1. OsPt3Si4 (Pm): r²SCAN unit cell volume 118.4 Å³, number of atoms in the cell 8, volume per atom 14.80 Å³
2. metallic silver: GGA-PBEsol unit cell volume (4 atoms) 66.48 Å³, volume per atom 16.62 Å³
3. Lu3InO4F4 (P1): r²SCAN unit cell volume 157.9 Å³, number of formula units Z 1, volume per atom 13.16 Å³
4. Rb2GdScO4 (P2/m): r²SCAN+rVV10 unit cell volume 127.7 Å³, number of atoms in the cell 8
5. SrAl2Sn2 (P-3m1): r²SCAN unit cell volume 140.4 Å³, number of atoms in the cell 5
6. Rb2Po5 (C2/m): r²SCAN+rVV10 unit cell volume (14 atoms) 588.6 Å³
7. In2Cu2BiSb (P-4m2): r²SCAN unit cell volume (Z = 1) 137.7 Å³
8. SnGe (Pmma): GGA-PBEsol unit cell volume 114.7 Å³, number of formula units Z 2
9. trinickel silicide (Pm-3m): r²SCAN unit cell volume (4 atoms) 41.58 Å³
10. SrSnSe2 (P2_1/m): vdW-DF-cx unit cell volume (Z = 2) 229.9 Å³
11. MnCo (Pmma): HSE12 unit cell volume (4 atoms) 39.07 Å³
12. HfRhSi (Pnma): r²SCAN unit cell volume (Z = 4) 187.4 Å³
13. Ag4AuIn3 (P2/m): GGA-PBEsol unit cell volume 149.4 Å³, number of atoms in the cell 8, volume per atom 18.67 Å³
14. Zr2CAs (P6_3/mmc): HSE unit cell volume 130.1 Å³, number of atoms in the cell 8, volume per atom 16.26 Å³
15. Pb2HgSeTe2 (I4/mmm): GGA-PBEsol unit cell volume 365.6 Å³, number of formula units Z 2
16. B4AlN2As3 (R3m): PET-OMAD-S (machine-learned potential) unit cell volume (hexagonal axes, Z = 3) 347.1 Å³